Sr2ICl3 (P3m1); HSE06+D3; unit cell volume 377.4 Å³; number of formula units Z 2
LiSrCaMg2AlN4 (P2/m); DFT-r2SCAN; unit cell volume 514.8 Å³; number of formula units Z 4; volume per atom 12.87 Å³
hcp Zn (P63/mmc); DFT-r2SCAN; unit cell volume 28.69 Å³; number of atoms in the cell 2; volume per atom 14.35 Å³
La6AgAu (I4/mmm); DFT-r2SCAN; unit cell volume 525.8 Å³; number of atoms in the cell 16; volume per atom 32.86 Å³
TmZr3 (P63/mmc); DFT-r2SCAN; unit cell volume 198.1 Å³; number of formula units Z 2
rock-salt YS (Fm-3m); DFT-r2SCAN; unit cell volume (Z = 4) 168.5 Å³; volume per atom 21.06 Å³
Al2SiO5 (Cmcm); DFT-r2SCAN; unit cell volume 294.4 Å³; number of atoms in the cell 32; volume per atom 9.200 Å³
ordered Hg0.2Cd0.8S0.4Se0.6 (Cm); PET-OMAD-S (machine-learned potential); unit cell volume 537.2 Å³; number of atoms in the cell 20
ScPtPdZn (I-4m2); BLYP; unit cell volume (8 atoms) 135.7 Å³
A-type Pr2O3 (P-3m1); rev-vdW-DF2; unit cell volume 79.30 Å³; number of formula units Z 1
LaYSb2 (P4/mmm); DFT-r2SCAN; unit cell volume 130.9 Å³; number of atoms in the cell 4; volume per atom 32.71 Å³
Na3MgCo2F9 (P4/mmm); PBE+U; unit cell volume 193.7 Å³; number of formula units Z 1; volume per atom 12.91 Å³